First-principles data

r2SCAN+rVV10 with the gap of HSE06, with independent particles predicts that ZrBiO4 in P-1, No. 2 has an extinction coefficient k of the film at 633 nm of 0.00 and a film RI at 633 nm of 2.44.